Simulation summary

With DFT (r2SCAN), we obtain for Dy3SmLi4S8 (space group R-3m) an energy above the hull (EAH) of 2 meV/atom and a density ρ of 4.64 g/cm3.

Calculations on Ru2Ba5O10 (space group C2221) with r2SCAN and HSE06 yield an elastic modulus c11 of 120 GPa, an elastic modulus c12 of 53.8 GPa, an elastic modulus c13 of 61.1 GPa, an elastic modulus c22 of 113 GPa, an elastic modulus c23 of 60.3 GPa and an elastic modulus c33 of 214 GPa.

With DFT (r2SCAN), we obtain for SrAg2Ge2 (space group I4/mmm) an elastic modulus c11 of 122 GPa, an elastic modulus c12 of 24.9 GPa, an elastic modulus c13 of 53.6 GPa, an elastic modulus c33 of 118 GPa, an elastic modulus c44 of 40.6 GPa and an elastic modulus c66 of 25.7 GPa.

Calculations on K5Rb2O2Br3 (space group I4/mmm) with DFT (r2SCAN) yield a shear modulus μ of 10 GPa and a Young's modulus of 25 GPa.

With DFT (r2SCAN), we obtain for Pt5Ni2V (space group Pbam) a density of states at the Fermi level with spin-orbit coupling of 1.02 per eV per atom and a cohesion energy calculated with SO coupling of 5.22 eV per atom.

With r2SCAN+rVV10, we obtain for non-crystalline Ge0.13As0.38Se0.49 (remark: a learned potential made the glass) a mean Born effective charge of arsenic of 0.86 e, a mean Born effective charge of germanium of 2.34 e and a mean Born effective charge of selenium of -1.29 e.

Calculations on a disordered solid solution of CuAl(Te0.375Se0.625)2 (space group I-42d) with r2SCAN+rVV10 yield a formation energy from the elements of -0.59 eV per atom.

With r2SCAN+rVV10, we obtain for GaYRb2Br6 (space group P21/c) an average Bader charge of Rb of 0.86 e, an average Bader charge of Y of 2.08 e, an average Bader charge of Ga of 0.69 e and an average Bader charge of Br of -0.75 e.

With r2SCAN+U, we obtain for Nb2Cu3O8 (space group P-1) a magnetic moment of 0.00 μB per atom.

With DFT (r2SCAN), we obtain for GaRh3B (space group P63/mmc) an occupation n_2p per B atom of 2.2 and an occupied B 2p band center relative to the Fermi level of -5.54 eV.

Calculations on V3Rh6Ga (space group P21/m) with DFT (r2SCAN) yield an occupation n_4p per Ga atom of 2.3 and an occupied Ga 4p band center relative to the Fermi level of -4.11 eV.

Calculations on TaGe (space group P-6m2) with DFT (r2SCAN) yield a cell volume per atom of 16.8 A^3/atom.

With DFT (r2SCAN), we obtain for ScNbCo4 (space group F-43m) a magnetic moment of 0.73 μB per atom.

With DFT (r2SCAN), we obtain for IrBiYO6 (space group P-31c) an EFG Vzz (Y) of 6.97 ×10²¹ V/m², an electric field gradient asymmetry η at the yttrium nucleus of 0.00 and an electric field gradient asymmetry η at the bismuth nucleus of 0.00.

Calculations on MgV4S8 (space group P-1) with DFT (r2SCAN) yield a Js of 0.29 T.

Calculations on Ga2Ni2Si (space group P-3m1) with DFT (r2SCAN) yield a colour parameter L* of 75, an a* value of 1, a CIELAB b* of 3 and a C*ab of 3.